First-principles data

PBEsol+DMFT run on TiWPt2Si4 (No. 123) finished: largest persistent d-electron local moment in the paramagnet = 0.160 μ_B, highest instantaneous on-site magnetic moment of the d electrons = 1.636 μ_B
r²SCAN + spin-orbit coupling run on Sr2(CN2)Cl2 (No. 12), n-type carriers finished: peak τ-scaled power factor σS²/τ at 300 K under the constraint abs(S) ≥ 100 μV K⁻¹ = 2.9 ×10¹⁰ W/(m K² s), peak τ-scaled power factor σS²/τ at 600 K under the constraint abs(S) ≥ 100 μV K⁻¹ = 20 ×10¹⁰ W/(m K² s)
r2SCAN run on InCo4NiSe8 (No. 216) finished: formation energy from the elements = -0.36 eV per atom
MACE-MPA-0 (machine-learned potential) run on Mn14RuCo (No. 123) finished: formation energy from the elements = -0.02 eV per atom
HSE06 run on Mn2AlGe (No. 107) finished: DOS near EF (about ±0.2 eV) = 0.242 states/eV per atom, average Fermi velocity = 3.675 10⁵ m/s
r2SCAN run on La3Ni2As2N3 (I4/mmm) finished: shortest As–N bond length = 1.89 Å, shortest Ni–As bond length = 2.30 Å, shortest La–N bond length = 2.41 Å
r²SCAN+rVV10 run on Tm2NiSn6 (Cmmm) finished: formation energy from the elements = -0.50 eV per atom
r2SCAN run on Ba3Mg4Au4 (Immm) finished: DOS at the Fermi level (SOC included) = 0.50 per eV per atom
r2SCAN run on ErGa3 (No. 221) finished: bulk modulus B = 77 GPa
r2SCAN run on PoGa2S4 (No. 87), ε_biax = +2.4% in the (001) plane finished: strain along the (001) plane normal = -0.415 %
r²SCAN+rVV10 with HSE06 band edges run on BaBiO3 (001) on ZnGa2O4 (111), fit 3 finished: valence-band offset (BaBiO3 minus ZnGa2O4) = 1.87 eV, conduction-band offset (BaBiO3 minus ZnGa2O4) = -1.97 eV
r2SCAN run on CaAg5Zn7 (No. 44) finished: PDOS(EF) of calcium 3d orbitals per eV per atom of Ca = 0.63, PDOS(EF) of silver 4d orbitals per eV per atom of Ag = 0.041, PDOS(EF) of zinc 3d orbitals per eV per atom of Zn = 0.005
r2SCAN run on Tl2MgSnO6 (No. 146) finished: electron effective mass in the ab plane = 0.21 mₑ, effective electron mass in the c direction = 0.23 mₑ
r2SCAN run on ScZrAg6 (No. 25) finished: electric field gradient (EFG) Vzz at scandium nuclei = 1.01 ×10²¹ V/m², electric field gradient asymmetry η at the scandium nucleus = 0.13, magnitude of e²qQ/h at the Sc site = 5.36 MHz, highest NQR transition frequency for Sc = 1.15 MHz, electric field gradient (EFG) Vzz at zirconium nuclei = 2.93 ×10²¹ V/m², electric field gradient asymmetry η at the zirconium nucleus = 0.32
r²SCANh run on VWO4 (No. 13) finished: site magnetic moment (max.) = 2.11 μ_B, magnetization = 0.00 T, lowest energy among non-FM spin configurations, referenced to FM = -60 meV per magnetic atom
BEEF-vdW run on In3GaAs4 (No. 115), ε_biax = -0.75% in the (110) plane finished: softest optical mode frequency at q = 0 (negative if unstable) = 42.53 cm-1
r2SCAN run on Mg2SnHg2S5 (No. 160), P = 12 GPa finished: unit-cell parameter a = 3.686 Å, c = 45.93 Å, density = 6.719 g/cm3, average distance from each atom to its closest neighbor = 2.582 Å, shortest S–X distance (X in the first shell) = 2.504 Å, longest S–X distance (X = first-shell neighbor) = 2.754 Å
r2SCAN run on Zr2Ni9Zn (P4/mmm) finished: ε2^inter(3 eV) = 19, ε2^inter(5 eV) = 7.7
r2SCAN run on SrAcIn (11-22) surface (No. 194) finished: work function φ = 2.53 eV
r²SCAN+U run on Ce4AmO9 (No. 44) finished: americium site moment = 5.31 μ_B
r²SCAN+U run on Sr6CuRu2O12 (No. 12) finished: formation energy from the elements = -2.41 eV per atom
r2SCAN run on CdSnTe2 (No. 156) finished: r2SCAN high-frequency relative permittivity = 12.92
r²SCAN+U run on Cs2U(BO3)2 (No. 166) finished: NV (300 K) = 3.7e+20 cm^-3, spacing between the uppermost valence band and the next one of like spin = 0.21 eV, separation of the valence-band edges of the two spin channels = 1.86 eV
HSE06 run on C6H10N2O2 (No. 2) finished: calculated minimum direct energy gap = 5.99 eV, calculated band gap with SOC = 5.94 eV
r²SCAN+rVV10 run on C10H16CaCuO10 (No. 2) finished: density of states effective mass for electrons = 17 mₑ, effective DOS Nc (T = 300 K) = 1.7e+21 cm^-3, energy difference from the first conduction band to the next with the same spin = 0.00 eV, ΔE from CBM to opposite-spin CBM = 2.12 eV, hole DOS effective mass = 13 mₑ, NV (300 K) = 1.2e+21 cm^-3
r2SCAN run on MgHfVN3 (No. 12) finished: atomic volume = 10.3 Å^3/atom
r²SCAN + spin-orbit coupling run on zirconium silicon telluride (ZrSiTe) (No. 129) (remark: The undoped crystal's own electrons and holes change the coefficient by 10 μV/K or more up to 10²¹ per cm³ at 300 K, up to 10²¹ at 600 K and up to 10²¹ at 900 K, and the second set's often at heavier doping and lower temperature too. Those values, of which some even have their sign reversed, hang on the overlap, and on giving electrons and holes the same relaxation time. r2SCAN can close a real gap. HSE06 gives these bands no gap) finished: Seebeck coefficient α at 900 K without doping = -8 uV/K
r²SCANh run on vacancy-ordered double perovskite rubidium hexabromotellurate(IV) finished: calculated minimum direct energy gap = 2.89 eV
LDA run on HfCrAl6 (No. 123), FM configuration finished: DOS near EF (about ±0.4 eV) = 0.457 states/eV per atom, spin polarization near the Fermi level = 15.19 %, largest atomic spin magnetic moment = 1.579 μ_B
PBEsol run on Mg2ZnCd3Se6 (No. 1) finished: atomic volume = 26.4 Å^3/atom
r2SCAN run on Sc5Ru3 (No. 123) finished: absorption cross section per unit volume of a small sphere in water from 400 to 700 nm = 15 μm²/μm³, absorption cross section per unit volume of a small sphere in water from 700 to 1350 nm = 5.0 μm²/μm³
r²SCAN+rVV10 shifted to the HSE06 gap run on Cs3Ba2USe6 (C2/m) finished: calculated excess of the optical onset over the energy gap = 0.23 eV, direct optical absorption onset E_onset at 10 μm⁻¹ = 2.93 eV, direct-transition absorption coefficient α(589 nm) = 0.00 per μm, ideal solar cell efficiency for a 0.5 μm thick absorber with direct absorption only = 11.7 %